DFT results

| formula | symmetry | functional | optical absorption per unit volume of a small spherical particle in water between 400 and 700 nm [μm²/μm³] | optical absorption per unit volume of a small spherical particle in water between 700 and 1350 nm [μm²/μm³] |
|---|---|---|---|---|
| Pt2AuIn4 | R-3m | r2SCAN meta-GGA | 20 | 4.1 |
| Mn$_{2}$Si | P6$_{3}$/mmc | r2SCAN meta-GGA | 17 | 5.9 |